Computed values

| Compound | Symmetry | Functional | Remark | Magnetic moment [μB per formula unit] |
|---|---|---|---|---|
| RaBa₂₃Bi₁₅O₆₁(NO₃) | R3m | r2SCAN | - | 0.00 |
| BaAu₂ | P6/mmm | r2SCAN+rVV10 | - | 0.00 |
| LiMn₂OF₃ | I4mm | r2SCAN+U | - | 0.00 |
| MnNi | P4/mmm | PBE+D3 | in its own antiferromagnetic order | 0.00 |
| Ba2NiFe2O6 | Cmce | r2SCAN | - | 0.00 |
| C15 ZrIr₂ | - | r2SCAN | - | 0.00 |
| SrUON₂ | P4/mmm | r2SCAN | - | 0.00 |
| NpZn₂Si₂ | I4/mmm | PBE | - | 0.00 |